According to DFT-PBE, ZnPbSeTe (No. 156) has a volume of the unit cell (Z = 1) of 139.1 Å³.
At the DFT (LDA) level, GaV2Si (No. 194) shows a volume of the unit cell of 114.8 Å³ and a number of formula units Z of 2.
According to PET-OMAD-S (machine-learned potential), HfSiC2 (No. 31) has a volume of the unit cell (8 atoms) of 89.99 Å³.
According to DFT-PBE, α-CsHF2 has a volume of the unit cell (Z = 4) of 312.3 Å³.
At the DFT-PBEsol level, Nb3TiC2Sn2 (No. 156) shows a volume of the unit cell of 122.2 Å³ and a number of formula units Z of 1.
According to DFT-r2SCAN, ZrRb2O3 (No. 36) has a volume of the unit cell (Z = 4) of 469.7 Å³.
At the DFT-r2SCAN level, TaSi2 (No. 12) shows a volume of the unit cell of 195.8 Å³, a number of atoms in the cell of 12 and a volume per atom of 16.31 Å³.
At the r2SCAN+rVV10 level, Sn3SrSe4 (No. 6) shows a volume of the unit cell (Z = 1) of 221.8 Å³.
At the DFT-r2SCAN level, V2SrLi2O7 (No. 139) shows a volume of the unit cell of 242.6 Å³ and a number of atoms in the cell of 24.
According to SevenNet-0 (machine-learned potential), zinc-blende BP has a volume of the unit cell (Z = 4) of 93.09 Å³ and a volume per atom of 11.64 Å³.
According to DFT-PBEsol, Pb4MgSe5 (No. 160) has a volume of the unit cell (hexagonal axes, Z = 3) of 1036 Å³.
According to r2SCAN+rVV10, VNiCuO4 (No. 74) has a volume of the unit cell (28 atoms) of 282.2 Å³ and a volume per atom of 10.08 Å³.
According to PET-OMat-S (machine-learned potential), schafarzikite-type NiSb2O4 (remark: not the ground state; doubtful: the cell isn't fully relaxed) has a volume of the unit cell (28 atoms) of 437.8 Å³.
At the r2SCAN+rVV10 level, Ni3SrLi3N3 (No. 25) shows a volume of the unit cell of 131.3 Å³, a number of atoms in the cell of 10 and a volume per atom of 13.13 Å³.
According to r2SCAN-L, Co2VTa3 (No. 42) has a volume of the unit cell of 354.7 Å³ and a number of formula units Z of 4.
According to DFT (LDA), Cd2CaAs2 (No. 164) has a volume of the unit cell (5 atoms) of 112.6 Å³.
At the r2SCAN-L level, AgNiMg2 (No. 225) shows a volume of the unit cell of 255.0 Å³, a number of formula units Z of 4 and a volume per atom of 15.94 Å³.
According to DFT-HSE06, C15 CuBe2 has a volume of the unit cell (24 atoms) of 215.4 Å³.
According to DFT-r2SCAN, Pd4Li5 (No. 164) has a volume of the unit cell (Z = 1) of 120.0 Å³.
According to HSE06+D3, Cd4HgTe5 (No. 160) has a volume of the unit cell (hexagonal axes) of 1005 Å³ and a number of formula units Z of 3.
According to r2SCAN+D3(BJ), VHf3S2Se6 (No. 156) has a volume of the unit cell (Z = 1) of 278.9 Å³ and a volume per atom of 23.24 Å³.
According to DFT-r2SCAN, Zr4As5 (R-3m) has a volume of the unit cell (hexagonal axes) of 620.7 Å³ and a number of atoms in the cell of 27.
At the DFT-r2SCAN level, AgCd2GaS4 (Pmn21) shows a volume of the unit cell (16 atoms) of 375.7 Å³.
At the DFT-PBEsol level, CsSrBr3 (Pnma) shows a volume of the unit cell of 750.2 Å³ and a number of formula units Z of 4.
At the DFT-r2SCAN level, TlCr5Se8 (C2/m) shows a volume of the unit cell of 609.6 Å³ and a number of formula units Z of 2.
At the DFT-PBEsol level, InCuAu (No. 216) shows a volume of the unit cell of 235.0 Å³ and a number of atoms in the cell of 12.
At the MACE-MPA-0 (machine-learned potential) level, Zr2WRu3Si3 (Amm2) shows a volume of the unit cell (Z = 2) of 274.9 Å³ and a volume per atom of 15.27 Å³.
According to Tersoff (force field), 4H-Si has a volume of the unit cell of 160.3 Å³ and a number of atoms in the cell of 8.
At the DFT-r2SCAN level, VCuO3 (No. 204) shows a volume of the unit cell of 376.0 Å³ and a number of formula units Z of 8.
According to DFT-HSE06, BiLi2RbCl6 (No. 148) has a volume of the unit cell (hexagonal axes, 30 atoms) of 914.9 Å³.
According to r2SCAN+SOC, Hg2SnGeAs4 (I-42m) has a volume of the unit cell (16 atoms) of 429.0 Å³.
At the DFT-r2SCAN level, FeN4 (P-1) shows a volume of the unit cell (Z = 1) of 37.22 Å³ and a volume per atom of 7.444 Å³.